Simulation summary

crystal & space group & theory & result \\
\hline
La5PdSe8 & I-4 & r2SCAN+rVV10 & mean Bader basin volume (La) 21.3 Å³; mean Bader basin volume (Pd) 21.0 Å³; mean Bader basin volume (Se) 29.6 Å³ \\
Sr3NF3 & Pm-3m, No. 221 & r2SCAN & mean Bader basin volume (Sr) 18.0 Å³; mean Bader basin volume (N) 21.8 Å³; mean Bader basin volume (F) 19.1 Å³ \\
C15H10Cl2N2O2 & P-1, No. 2 & r2SCAN+rVV10 & mean Bader basin volume (C) 10.1 Å³; mean Bader basin volume (H) 6.3 Å³; mean Bader basin volume (O) 17.3 Å³; mean Bader basin volume (N) 12.3 Å³; mean Bader basin volume (Cl) 30.0 Å³ \\
YMn4Al8 & I4/mmm, No. 139 & r2SCAN & mean Bader basin volume (Y) 15.4 Å³; mean Bader basin volume (Mn) 18.5 Å³; mean Bader basin volume (Al) 14.0 Å³ \\
Ba3SbBO3 & P63/mmc, No. 194 & r2SCAN+rVV10 & mean Bader basin volume (Ba) 27.3 Å³; mean Bader basin volume (Sb) 61.6 Å³; mean Bader basin volume (B) 1.9 Å³; mean Bader basin volume (O) 16.6 Å³ \\
NiPdZnGa & P4mm & r2SCAN & mean Bader basin volume (Ni) 12.3 Å³; mean Bader basin volume (Pd) 16.4 Å³; mean Bader basin volume (Zn) 11.5 Å³; mean Bader basin volume (Ga) 11.6 Å³ \\
C18H33N3O5 & P1, No. 1 & r2SCAN+rVV10 & mean Bader basin volume (C) 7.9 Å³; mean Bader basin volume (H) 6.6 Å³; mean Bader basin volume (O) 16.4 Å³; mean Bader basin volume (N) 13.2 Å³ \\
Ba3Nb2S7 & I4/mmm, No. 139 & r2SCAN+rVV10 & mean Bader basin volume (Ba) 26.4 Å³; mean Bader basin volume (Nb) 12.1 Å³; mean Bader basin volume (S) 27.4 Å³ \\
C10H10Br4Cl2N2O2U & P-1, No. 2 & r2SCAN+rVV10 & mean Bader basin volume (Cl) 28.6 Å³ \\
NbRu5Ga4 & P4/mmm, No. 123 & r2SCAN & mean Bader basin volume (Nb) 11.9 Å³; mean Bader basin volume (Ru) 16.7 Å³; mean Bader basin volume (Ga) 11.2 Å³ \\
HfZr2NiCu2In3 & Amm2 & r2SCAN & mean Bader basin volume (Hf) 16.0 Å³; mean Bader basin volume (Zr) 15.7 Å³; mean Bader basin volume (Ni) 16.2 Å³; mean Bader basin volume (Cu) 18.6 Å³; mean Bader basin volume (In) 20.5 Å³ \\
Y2MgSn & P4/mmm & r2SCAN & mean Bader basin volume (Y) 20.9 Å³; mean Bader basin volume (Mg) 19.1 Å³; mean Bader basin volume (Sn) 45.0 Å³ \\
GdBe2B4O8(BO3) & Pna21, No. 33 & r2SCAN & mean Bader basin volume (Gd) 14.8 Å³; mean Bader basin volume (Be) 1.3 Å³; mean Bader basin volume (B) 1.5 Å³; mean Bader basin volume (O) 14.7 Å³ \\
Ga2O3 & P63/mmc, No. 194 & r2SCAN & mean Bader basin volume (Ga) 7.5 Å³; mean Bader basin volume (O) 12.0 Å³ \\
Li5Ce5Si4N12 & P-4b2, No. 117 & r2SCAN & mean Bader basin volume (Li) 3.3 Å³; mean Bader basin volume (Ce) 18.9 Å³; mean Bader basin volume (Si) 3.3 Å³; mean Bader basin volume (N) 17.3 Å³ \\
BiMnPaO6 & P312, No. 149 & r2SCAN+U & mean Bader basin volume (Bi) 17.1 Å³; mean Bader basin volume (Mn) 6.9 Å³; mean Bader basin volume (Pa) 16.3 Å³; mean Bader basin volume (O) 13.2 Å³ \\